NaInS2 in Pna21 / DFT (r2SCAN) / total magnetic moment 0.00 μB/formula unit
CrTa2F12 in P-1 / r2SCAN+U+rVV10 / total magnetic moment 4.00 μB/formula unit
ZrGa3 in I4/mmm / DFT (r2SCAN) / magnetic moment 0.00 μB per formula unit
V2WMoS8 in P-6m2 / hybrid DFT (HSE06) (remark: another spin order may be lower) / net magnetic moment per formula unit 1.99 μB
NdS in Fm-3m / DFT (PBEsol) (remark: other calculations of this phase find no net moment) / net magnetic moment per formula unit 3.67 μB
PbHfO4 in P2/c / DFT (r2SCAN) / total spin moment per formula unit 0.00 μB
BaSrMgWO6 in F-43m / DFT (r2SCAN) / total spin moment per formula unit 0.00 μB
YbB6 (ytterbium hexaboride) in Pm-3m / r2SCAN+D3 / total spin moment 0.00 μB/formula unit